First-principles data

| Crystal | Space group | Case | experiment | Functional | Remark | Result |
|---|---|---|---|---|---|---|
| Cs2KInCl6 | No. 225 | - | - | r²SCAN+rVV10 | - | electron density of states mass 0.55 m_e; effective density of conduction states at 300 K 1e+19 per cm³; distance to the next conduction band 2.02 eV; hole mass 3.1 m_e; hole density of states mass 10 m_e; effective density of valence states at 300 K 8.5e+20 per cm³ |
| Zr5CuGe3 | P63/mcm | - | - | r2SCAN | - | interband ε2 (0.5 eV) 63; interband ε2 (0.75 eV) 23; interband ε2 (1 eV) 19; interband ε2 (1.25 eV) 22; interband ε2 (1.5 eV) 20; interband ε2 (2 eV) 17 |
| NbV3C2P2 | No. 156 | - | - | r2SCAN | - | elastic constant (C11) 395 GPa; elastic constant (C12) 120 GPa; elastic constant (C13) 167 GPa; elastic constant (C33) 418 GPa; elastic constant (C44) 209 GPa; elastic constant (C14) -8.4 GPa |
| interface of CdTe with InSb, (110) orientation, at the in-plane lattice constant of In0.75Al0.25Sb | - | - | the interface of InSb with CdTe: valence band offset 0.87 eV (in size) | HSE06+SOC | - | hole barrier from the first layer into the second -0.743 eV; theoretical first layer's gap 1.26 eV |
| TlPbYF6 | No. 102 | - | - | r2SCAN | - | volume 20.3 Å³ per atom |
| K3SbS4 | Cmc21 | - | - | DD-RSH-CAM with spin-orbit coupling | - | theoretical band gap 4.65 eV |
| NbVAl2 | No. 139 | - | - | r2SCAN | - | theoretical band gap 0.00 eV |
| MgCdSn2P4 | I-4 | - | - | r²SCAN+D3(BJ)-ATM | - | hole mass (harmonic mean over directions) 0.274 m_e |
| ScHfTaO6 | P42nm | - | - | r2SCAN | - | largest Pockels coefficient 0.89 pm/V; largest n3r 9.10 pm/V; largest n3r over the permittivity along the field 0.30 pm/V |
| Mg4MoTeO10 | No. 38 | - | - | HSEsol | doubtful: the cell and its end members may not have kept one structure | energy of mixing from Mg2TeO5 and Mg2MoO5 in the Cmcm structure 2.455 meV/atom |
| ZrTi2N4 | No. 63 | - | - | r2SCAN | - | wavelength (dip in reflectance) 740 nm; reflectance (dip in reflectance) 32 % |
| MnV4O8(AsO4)3(001) surface | No. 81 | - | - | r²SCAN+rVV10 | - | surface semilocal ionisation energy 7.95 eV; surface semilocal electron affinity 6.78 eV |
| Fr2TaF7 | No. 15 | - | - | r2SCAN | - | field gradient Vzz (Fr) 14.9 ×10²¹ V/m²; field gradient's asymmetry (Fr) 0.56; field gradient Vzz (Ta) -17.5 ×10²¹ V/m²; field gradient's asymmetry (Ta) 0.84; quadrupole coupling size (Ta) 1345 MHz; highest NQR line (Ta) 266 MHz |
| Ga4TiO8 | C2/m | Nb on Ti's site | - | r²SCAN with HSE06 band edges | further charges may be stable | zero phonon line (hole capture at charge 0) 3.39 eV; relaxation energy (hole capture at charge 0) 0.89 eV; mean phonon energy (hole capture at charge 0) 72 meV; lower bound on the Huang Rhys factor (hole capture at charge 0) 12.4; classical barrier to nonradiative capture (hole capture at charge 0) 1.75 eV; emission peak if radiative (hole capture at charge 0) 2.50 eV |
| film of Cmc21 Zn2PN3(100) on F-43m AlSb(110) | - | - | - | r²SCAN+rVV10 with HSE06 band edges | - | valence offset (film less substrate) -1.59 eV; conduction offset (film less substrate) 1.07 eV |
| Bi3ScMo2O12 | No. 15 | - | - | r2SCAN | - | electron Frohlich coupling 6.17; hole Frohlich coupling 3.93; hole polaron binding 200 meV; mean longitudinal polar phonon 48 meV |